First-principles data

rhombohedral Sr2YSbO6 (space group R-3) by DFT (r2SCAN) → Sr phonon band center 120 cm⁻¹, Y phonon band center 214 cm⁻¹, Sb phonon band center 251 cm⁻¹, O phonon band center 397 cm⁻¹
monoclinic NdAl3(BO3)4 (space group C2/c) by DFT (r2SCAN) → Nd phonon band center 136 cm⁻¹, Al phonon band center 414 cm⁻¹, B phonon band center 915 cm⁻¹, O phonon band center 548 cm⁻¹